First-principles data

compound, space group, method, remark, result
Pt6GaSi, I-42m, r²SCAN, -, energy above hull 44 meV/atom; cohesive energy 5.70 eV/atom; states at Fermi level 0.54 per eV per atom; unenhanced Sommerfeld coefficient 10.16 mJ/(mol K²); density 17.7 g/cm³; formation energy with spin-orbit coupling -0.463 eV/atom
Ag6RhF8, R-3m, r²SCAN, -, energy above hull 77 meV/atom; cohesive energy 3.20 eV/atom; states at Fermi level 0.20 per eV per atom; unenhanced Sommerfeld coefficient 7.0 mJ/(mol K²); density 7.06 g/cm³
Nb6SbSn, "Amm2, #38", r²SCAN, -, energy above hull 89 meV/atom; cohesive energy 5.76 eV/atom; states at Fermi level 0.54 per eV per atom; unenhanced Sommerfeld coefficient 10.24 mJ/(mol K²); density 8.85 g/cm³; formation energy with spin-orbit coupling -0.209 eV/atom
GaMnSe3, "Pnma, #62", r²SCAN, -, energy above hull 32 meV/atom; cohesive energy 3.45 eV/atom; states at Fermi level 0.25 per eV per atom; unenhanced Sommerfeld coefficient 3.00 mJ/(mol K²); density 4.89 g/cm³
Fr2I6Mn, "Fm-3m, #225", r²SCAN+U+rVV10, -, energy above hull 74 meV/atom; states at Fermi level 0.56 per eV per atom; unenhanced Sommerfeld coefficient 11.88 mJ/(mol K²); density 5.65 g/cm³; formation energy with spin-orbit coupling -1.033 eV/atom
V4SnSiC2, P-6m2, r²SCAN, -, energy above hull 117 meV/atom; cohesive energy 5.70 eV/atom; states at Fermi level 0.62 per eV per atom; unenhanced Sommerfeld coefficient 11.76 mJ/(mol K²); density 6.33 g/cm³; formation energy with spin-orbit coupling -0.466 eV/atom
AsMn3Pd12, "P4/mmm, #123", r²SCAN, -, energy above hull 57 meV/atom; cohesive energy 4.18 eV/atom; states at Fermi level 0.64 per eV per atom; unenhanced Sommerfeld coefficient 24.2 mJ/(mol K²); density 10.57 g/cm³
SrNi2Cu3, P6/mmm, r²SCAN, -, energy above hull 37 meV/atom; cohesive energy 3.80 eV/atom; states at Fermi level 0.44 per eV per atom; unenhanced Sommerfeld coefficient 6.24 mJ/(mol K²); density 7.38 g/cm³
As2Pt5Sr, "Immm, #71", r²SCAN, -, energy above hull 118 meV/atom; cohesive energy 5.03 eV/atom; states at Fermi level 0.67 per eV per atom; unenhanced Sommerfeld coefficient 12.64 mJ/(mol K²); density 13.9 g/cm³; formation energy with spin-orbit coupling -0.506 eV/atom
Cl6Cu2K3, "Immm, #71", r²SCAN+rVV10, -, energy above hull 0.0 meV/atom; cohesive energy 3.32 eV/atom; states at Fermi level 0.10 per eV per atom; unenhanced Sommerfeld coefficient 2.6 mJ/(mol K²); density 2.80 g/cm³
BBi2Hf6, "P-62m, #189", r²SCAN, -, energy above hull 0.0 meV/atom; cohesive energy 5.76 eV/atom; states at Fermi level 0.29 per eV per atom; unenhanced Sommerfeld coefficient 6.21 mJ/(mol K²); density 13.46 g/cm³; formation energy with spin-orbit coupling -0.304 eV/atom
La2Ni4Ge3Sb, P-4m2, r²SCAN, -, energy above hull 65 meV/atom; cohesive energy 4.74 eV/atom; states at Fermi level 0.59 per eV per atom; unenhanced Sommerfeld coefficient 13.8 mJ/(mol K²); density 7.92 g/cm³; formation energy with spin-orbit coupling -0.679 eV/atom
Bi2In3Sn2, "Immm, #71", r²SCAN+rVV10, -, energy above hull 111 meV/atom; cohesive energy 2.76 eV/atom; states at Fermi level 0.53 per eV per atom; unenhanced Sommerfeld coefficient 8.75 mJ/(mol K²); density 8.35 g/cm³; formation energy with spin-orbit coupling 0.091 eV/atom
Sc2Zr3NbN6, C2/m, r²SCAN, -, energy above hull 54 meV/atom; cohesive energy 6.95 eV/atom; states at Fermi level 0.25 per eV per atom; unenhanced Sommerfeld coefficient 7.2 mJ/(mol K²); density 6.48 g/cm³
La2Rh4IrSb3, P-4m2, r²SCAN, -, energy above hull 71 meV/atom; cohesive energy 5.21 eV/atom; states at Fermi level 0.82 per eV per atom; unenhanced Sommerfeld coefficient 19.3 mJ/(mol K²); density 9.84 g/cm³; formation energy with spin-orbit coupling -0.777 eV/atom
CoRhTa2, "P4/mmm, #123", r²SCAN, -, energy above hull 69 meV/atom; cohesive energy 6.82 eV/atom; states at Fermi level 0.62 per eV per atom; unenhanced Sommerfeld coefficient 5.84 mJ/(mol K²); density 14.49 g/cm³; formation energy with spin-orbit coupling -0.300 eV/atom
FeMoPt2, "I4/mmm, #139", r²SCAN, -, energy above hull 79 meV/atom; cohesive energy 5.68 eV/atom; states at Fermi level 0.56 per eV per atom; unenhanced Sommerfeld coefficient 5.28 mJ/(mol K²); density 15.49 g/cm³; formation energy with spin-orbit coupling -0.257 eV/atom
IrTe6Ti2, "C2/m, #12", r²SCAN+rVV10, -, energy above hull 45 meV/atom; cohesive energy 4.23 eV/atom; states at Fermi level 0.26 per eV per atom; unenhanced Sommerfeld coefficient 5.58 mJ/(mol K²); density 7.17 g/cm³; formation energy with spin-orbit coupling -0.613 eV/atom
NbMnB2, Pnma, r²SCAN, -, energy above hull 88 meV/atom; cohesive energy 6.08 eV/atom; states at Fermi level 0.35 per eV per atom; unenhanced Sommerfeld coefficient 3.32 mJ/(mol K²); density 7.13 g/cm³
BaNi2Zn3, "Cmcm, #63", r²SCAN, -, energy above hull 0.0 meV/atom; cohesive energy 2.86 eV/atom; states at Fermi level 0.52 per eV per atom; unenhanced Sommerfeld coefficient 7.38 mJ/(mol K²); density 7.06 g/cm³
Pb13Pr3Rh4, "Pm-3n, #223", r²SCAN, 4f levels left out, energy above hull 0.0 meV/atom; states at Fermi level 0.36 per eV per atom; unenhanced Sommerfeld coefficient 17.0 mJ/(mol K²); density 11.42 g/cm³; formation energy with spin-orbit coupling -0.390 eV/atom
Ga2IrSr, "P63/mmc, #194", r²SCAN, -, energy above hull 34 meV/atom; cohesive energy 4.26 eV/atom; states at Fermi level 0.59 per eV per atom; unenhanced Sommerfeld coefficient 5.60 mJ/(mol K²); density 8.01 g/cm³; formation energy with spin-orbit coupling -0.607 eV/atom
Sc5Pt6In, Immm, r²SCAN, -, energy above hull 4 meV/atom; cohesive energy 5.94 eV/atom; states at Fermi level 0.47 per eV per atom; unenhanced Sommerfeld coefficient 13.2 mJ/(mol K²); density 11.81 g/cm³; formation energy with spin-orbit coupling -1.186 eV/atom
Cu2La3, "I4/mmm, #139", r²SCAN, -, energy above hull 45 meV/atom; cohesive energy 4.01 eV/atom; states at Fermi level 0.88 per eV per atom; unenhanced Sommerfeld coefficient 10.35 mJ/(mol K²); density 6.70 g/cm³